DFT results

r2SCAN+rVV10 predicts that KCd4As3 (R-3m) has an energy above hull (E$_{hull}$) of 0.0 meV/atom, a cohesive energy (E$_{coh}$) of 2.26 eV atom⁻¹, an electronic DOS g(E$_{F}$) of 0.01 per eV per atom, a bare Sommerfeld coefficient of 0.16 mJ/(mol K²) and a mass density of 5.73 g/cm3.
r2SCAN predicts that tetragonal FeHfIn$_{5}$ (P4/mmm) has an energy above hull (E$_{hull}$) of 100 meV/atom, a cohesive energy (E$_{coh}$) of 3.31 eV atom⁻¹, an electronic DOS g(E$_{F}$) of 0.41 per eV per atom, a bare Sommerfeld coefficient of 6.79 mJ/(mol K²), a mass density of 8.98 g/cm3 and a heat of formation with spin-orbit effects included of -0.029 eV atom⁻¹.